Calculated properties

compound & space group & system & functional & remark & result \\
\hline
MgPd6Sn & P4/mmm & - & DFT (r2SCAN) & metallic, and in good metals electrons carry most of the heat & bulk over shear modulus 3.67; longitudinal sound speed 4.51 km/s; transverse sound speed 2.02 km/s; mean sound speed 2.28 km/s; Debye temperature 271 K; minimum lattice thermal conductivity 0.76 W/(m K) \\
β-trilithium tantalate & C2/c & +2% strain along [001], no Poisson relaxation & DFT (PBEsol) & - & mean electron effective mass 1.56 m_e \\
Bi2Sb2Te3Se3 & R3m & holes & r2SCAN + SOC & The undoped crystal's own electrons and holes change the coefficient by 10 μV/K or more up to 10¹⁹ per cm³ at 300 K, up to 10²⁰ at 600 K and up to 10²⁰ at 900 K, and the second set's often at heavier doping and lower temperature too. Those values hang on the gap, and on giving electrons and holes the same relaxation time. r2SCAN usually makes a gap too narrow. HSE06 gives these bands a gap of 0.06 eV & Seebeck coefficient at 300 K (doping 1e+19 per cm³) 274 μV/K; Seebeck coefficient at 300 K (doping 1e+20 per cm³) 140 μV/K \\
Y3CuGa3Sn2 & P-62m & - & DFT (r2SCAN) & - & electrons per atom (filled shells, Ga 4p) 2.2; band centre from the Fermi level (filled shells, Ga 4p) -3.35 eV; electrons per atom (filled shells, Sn 5s) 1.3; band centre from the Fermi level (filled shells, Sn 5s) -7.83 eV; electrons per atom (filled shells, Sn 5p) 2.9; band centre from the Fermi level (filled shells, Sn 5p) -2.68 eV \\
rhombohedral IGZO (ZnInGaO$_4$) & R3m & La at the Ga position & r2SCAN with HSE06 band edges & - & zero phonon line (electron capture at charge +1) 2.58 eV; relaxation energy (electron capture at charge +1) 0.66 eV; mean phonon energy (electron capture at charge +1) 53 meV; emission peak if radiative (electron capture at charge +1) 1.92 eV; emission width at 300 K (electron capture at charge +1) 0.50 eV \\
tetragonal Sr$_2$HfPt$_4$Ga$_3$ intermetallic & P$\bar{4}$m2 & - & DFT (r2SCAN) & - & electrons per atom (filled shells, Ga 4p) 2.4; band centre from the Fermi level (filled shells, Ga 4p) -3.24 eV \\
cubic GaP(110)/orthorhombic YScO$_3$(100) & - & - & r2SCAN+rVV10 with HSE06 band edges & - & valence offset (film less substrate) 2.67 eV; conduction offset (film less substrate) -1.42 eV \\
Ta4MoCr & P4/mmm & - & DFT (r2SCAN) & - & volume 16.5 Å³/atom \\
Ca2Pt3Si5 & Ibam & - & DFT (r2SCAN) & - & colour CIELAB (L*) 72; colour CIELAB (a*) 5; colour CIELAB (b*) 3; colour CIELAB (C*) 6 \\
rhombohedral CrHf$_3$Te$_8$ (chromium hafnium telluride) & R$\bar{3}$m & - & r2SCAN+rVV10 & - & field gradient Vzz (Cr) -2.00 ×10²¹ V/m²; field gradient's asymmetry (Cr) 0.01; quadrupole coupling size (Cr) 7.25 MHz; highest NQR line (Cr) 3.63 MHz; field gradient Vzz (Hf) -9.82 ×10²¹ V/m²; field gradient's asymmetry (Hf) 0.37 \\
Ge6SSeTe4 & P3m1, No. 156 & under biaxial strain of -3% in the (0001) plane & hybrid DFT (HSE06) & doubtful: the gap is so narrow that the bands may be crossed or inverted & theoretical smallest direct gap 0.923 eV \\
orthorhombic W$_2$IrPt intermetallic & Cmmm & - & hybrid DFT (HSE06) & doubtful: it includes the strain energy of another functional's geometry & formation energy -0.25 eV/atom \\
rhombohedral MgCdO$_2$ (magnesium cadmium oxide) & R$\bar{3}$m & - & AFQMC on the volume (with the RPA's size correction) & - & bulk modulus by AFQMC 155.3 GPa; volume by AFQMC 11.15 Å³ per atom; correction by AFQMC to the volume -0.3 % \\
rhombohedral NbSnPtTe$_6$ (niobium tin platinum telluride) & R3 & under biaxial strain of +2% in the (0001) plane & hybrid DFT (HSE06) & - & density of states within about 0.2 eV of the Fermi level 0.358 states/eV per atom \\
trigonal TiTa$_2$Sn$_2$C$_2$ (titanium tantalum tin carbide) & P$\bar{3}$m1 & - & DFT (r2SCAN) & - & volume 16.6 Å³/atom \\
Cs2Au3Zn3 & R-3m & spin-orbit: if heavy & the bands' velocities (r2SCAN, with PBEsol's spin-orbit correction) & - & plasma energy in r2SCAN, with any correction for spin-orbit coupling 3.96 eV \\
monoclinic MgGa$_6$Al$_5$ intermetallic & C2/m & - & DFT (r2SCAN) & - & nearest neighbours (Al–Al) 2.82 Å; nearest neighbours (Ga–Al) 2.83 Å; nearest neighbours (Mg–Ga) 2.86 Å \\
monoclinic HfNb$_3$Mn$_8$ intermetallic & Cm & - & DFT (r2SCAN) & - & elastic constant (C11) 232 GPa; elastic constant (C12) 17.6 GPa; elastic constant (C13) 53.8 GPa; elastic constant (C22) 249 GPa; elastic constant (C23) 27.6 GPa; elastic constant (C33) 250 GPa \\
PtAu2Zn3 & P4/mmm & on the lattice of NiAu2Zn3 & hybrid DFT (HSE06) & - & lowest optical phonon at the zone centre (negative if imaginary) 61.69 cm⁻¹ \\
orthorhombic NbNi$_6$Sb (niobium nickel antimonide) & Pmm2 & - & DFT (r2SCAN) & - & quadrupole coupling size (Sb) 19.7 MHz; highest NQR line (Sb) 5.78 MHz \\
tetragonal BaCuAsF & P4/nmm & - & DFT (r2SCAN) & - & interband ε2 (3 eV) 3.4; interband ε2 (5 eV) 7.8 \\
HfSi2O6 & Pbcn & - & DFT (r2SCAN) & - & density 4.86 g/cm³; cohesive energy 6.89 eV/atom \\
orthorhombic Ba$_3$CaSi$_2$ (barium calcium silicide) & Ibam & Ba vacancy defect, Wyck. 4a, frac. coords. 0 0 0.25, most defect-favoring growth limit & r2SCAN with HSE06 band edges & further charges may be stable & formation energy with Fermi level in mid gap 1.47 eV \\
triclinic Cu$_3$AgAl$_3$ intermetallic & P1 & P1 ordering, 42% unlike pairs & DFT (PBEsol) & - & volume 13.6 Å³/atom \\
LiVO2(TeO3) & P212121 & self-trapped electron & DFT (r2SCAN) & - & trapping energy 1.10 eV; level below conduction band 2.17 eV; distortion energy 1.07 eV; hopping barrier 0.49 eV \\
hexagonal Mg$_3$Y$_3$Cu$_2$Ga intermetallic & P$\bar{6}$2m & - & DFT (PBEsol) & without LO-TO splitting & highest zone-center phonon frequency 271 cm-1 \\
tetragonal Ga$_2$AsP(001) [zincblende (100)]/orthorhombic SrBi$_2$Ta$_2$O$_9$(100) interface & - & - & r2SCAN+rVV10 & - & shortest distance across 1.87 Å \\
hexagonal Sc$_{10}$Ga$_3$Sb$_3$ (scandium gallium antimonide) & P$\bar{6}$2m & Mössbauer signal from 121Sb nuclei & DFT (r2SCAN) & - & isomer shift against InSb (Sb) 1.68 mm/s; quadrupole coupling (Sb) -4.83 mm/s; field gradient Vzz (Sb) 11.0 ×10²¹ V/m²; field gradient's asymmetry (Sb) 0.14 \\
HfNiCuIn & F-43m & - & hybrid DFT (HSE06) & - & lowest optical phonon at the zone centre (negative if imaginary) 130.2 cm⁻¹ \\
monoclinic RbAgPu$_2$Br$_8$ (rubidium silver plutonium bromide) & P2/m & - & r2SCAN+rVV10 & - & sizes of spin moments (with spin-orbit coupling, Pu) 4.62 μB \\
orthorhombic CrCoAlB$_2$ (chromium cobalt aluminum boride) & Amm2 & - & DFT (r2SCAN) & - & field gradient Vzz (Cr) -2.35 ×10²¹ V/m²; field gradient's asymmetry (Cr) 0.51; quadrupole coupling size (Cr) 8.52 MHz; highest NQR line (Cr) 4.44 MHz; field gradient Vzz (Co) -1.87 ×10²¹ V/m²; field gradient's asymmetry (Co) 0.04 \\
Rh3S8 & R-3 & - & DFT (r2SCAN) & - & states at the Fermi level per eV per atom of its element (Rh 4d) 0.78; states at the Fermi level per eV per atom of its element (S 3p) 0.20 \\